r2SCAN gives Ag5BiO5 (C2/m) a cell volume V (22 atoms) of 320.6 Å³.
SevenNet-l3i5 (machine-learned potential) gives CSi3 (R3m) a unit-cell volume (hexagonal axes) of 178.2 Å³ and a number of atoms in the cell of 12.
MS0 predicts that Ge2PbSnTi4 (P2/m) has a unit cell volume (8 atoms) of 154.8 Å³.
r2SCAN predicts that Al3Ge2NiSc3 (P-62m) has a volume of the conventional unit cell (9 atoms) of 151.6 Å³.
PBEsol predicts that Pb2Rh (I4/mcm) has a unit cell volume of 258.7 Å³ and a number of atoms in the cell of 12.
r2SCAN+rVV10 gives I3La3Pb (I4_132) a unit cell volume of 2165 Å³, a number of atoms in the cell of 56 and a volume per atom of 38.66 Å³.
MACE-MPA-0 (machine-learned potential) gives HfSe4Ti (P2_1/m) a unit cell volume (12 atoms) of 267.7 Å³ and a volume per atom of 22.31 Å³.
r2SCAN predicts that CrLaO6Y (P-1) has a conventional cell volume of 475.6 Å³, a number of atoms in the cell of 36 and a volume per atom of 13.21 Å³.
HSE06 gives scandium(III) sulfide (Sc2S3) (C2/c) a cell volume (20 atoms) of 424.5 Å³ and a volume per atom of 21.22 Å³.
PBEsol predicts that Cd3SSe2TeZn (Amm2) has a volume of the conventional unit cell (16 atoms) of 435.1 Å³.
r2SCAN predicts that Au2ICl3 (Cc) has a conventional cell volume of 787.4 Å³, a number of formula units Z of 4 and a volume per atom of 32.81 Å³.
r2SCAN predicts that KNb6Se8 (P-3) has a unit-cell volume (15 atoms) of 313.2 Å³ and a volume per atom of 20.88 Å³.
r2SCAN predicts that O6OsScSr2 (C2/m) has a unit cell volume (20 atoms) of 255.4 Å³ and a volume per atom of 12.77 Å³.
SCAN0 gives BeCdGeS3O (P1) a unit cell volume of 129.4 Å³ and a number of formula units Z of 1.
r2SCAN+rVV10 gives α-MnAs (P63/mmc) a cell volume V of 68.32 Å³, a number of formula units Z of 2 and a volume per atom of 17.08 Å³.
HSE06 gives Al4AsIn2Sb5 (P3m1) a unit cell volume (Z = 1) of 360.5 Å³ and a volume per atom of 30.04 Å³.